Compound; Symmetry; Functional; Result
AuCuPd8; Cmmm; EAM (force field); "volume of the unit cell 293.8 Å³; number of atoms in the cell 20"
Cu4BeS4Te; R3m; r2SCAN+D4; volume of the unit cell (hexagonal axes, Z = 3) 531.1 Å³